Computed values

We ran PBEsol on cubic Ce$_{3}$AlN (space group Pm$\bar{3}$m) and found that its volume of the conventional unit cell (Z = 1) is 110.2 Å³ and its volume per atom is 22.03 Å³.